Computed values

Within r2SCAN, Ta$_2$Ba$_3$N$_5$F$_2$ [#139] is found to have a current spin polarisation P of -21 %.